Calculated properties

Within r2SCAN meta-GGA, Cs2CdPdF6 [I4/mmm] is found to have a hole effective mass mh* in the (001) plane of 7.1 m_e and a hole effective mass along the c axis of 1.8 m_e.
Within r2SCAN with HSE06 band edges, Fe on Zn's site in LaZnSbO [P4/nmm] (in the growth that favours it most) is found to have a defect formation energy of the +1 charge state for EF at the valence band edge of 0.42 eV, a defect formation energy of the 0 charge state for EF at the valence band edge of 0.47 eV, a defect formation energy of the -1 charge state for EF at the valence band edge of 0.95 eV and a defect formation energy of the -2 charge state for EF at the valence band edge of 2.07 eV.
YAu3P2 [P21/m] was studied in r2SCAN+rVV10, where its ρ equals 11.22 g/cm³, its E_hull (compound itself excluded from the hull) equals 129 meV per atom, its cohesive energy (E_coh) equals 4.35 eV atom⁻¹ and its electronic DOS g(EF) equals 0.15 per eV per atom.
Within r2SCAN meta-GGA, Ba3 Cu2 O10 Pt1 Y2 [C2/m] is found to have a pressure coefficient of the band gap dE_g/dP of 2.0 meV/GPa, a theoretical band-gap deformation potential dE_g/d ln V of -0.23 eV, a theoretical direct-gap volume deformation potential aV of -0.05 eV, a slope of ln(magnetic moment) vs. ln(volume) of 0.06 and a modulus of hydrostatic compression of 114 GPa.
Li1 O5 Si1 U1 [C2/c] was studied in r2SCAN+U, where its electron mass parallel to the c-axis equals 1.4 m_e.
Within r2SCAN meta-GGA, La1 Pt1 Si1 Zn2 [Imm2] is found to have a mean La Bader volume of 21.4 Å^3, a mean Pt Bader volume of 24.3 Å^3, a mean Zn Bader volume of 15.4 Å^3 and a mean Si Bader volume of 17.2 Å^3.
O vacancy in PdGeO4 [C2/m] (site 4i at 0.11 0 0.38) was studied in HSE06 hybrid DFT (remark: further charges may be stable), where its (2+/+) charge transition level above the VBM equals 0.20 eV, its (2+/+) charge transition level below the CBM equals 2.91 eV, its (+/0) charge transition level above the VBM equals 1.83 eV and its (+/0) charge transition level below the CBM equals 1.28 eV.
Cr1 Mo8 W2 [C2/m] was studied in r2SCAN meta-GGA, where its density of states at the Fermi energy including spin-orbit interaction equals 0.51 per eV per atom.
Sc2 Se1 [P63mc] was studied in HSE06 hybrid DFT, where its mean atomic volume equals 22.5 A^3/atom.
Within r2SCAN+U and HSE06, AgNiCrF6 [P-31c] is found to have a band center of the strongest IR absorption of 505 cm⁻¹, an intensity of the strongest IR band of 744 km/mol, a total IR intensity of 2085 km/mol and a highest longitudinal-optic (LO) polar mode frequency of 592 cm⁻¹.
Within DFT-LDA, Cu2 Mg3 [P4132] is found to have a formation energy of -0.05 eV atom⁻¹.
Within r2SCAN+U, Fr1 Ni1 O2 [C2/m] is found to have a formation energy of -1.19 eV atom⁻¹.